Computed values

Crystal	Space group	Method	ΔEf [eV/atom]
Ru5Ti3P4	No. 6	DFT (r2SCAN)	-1.0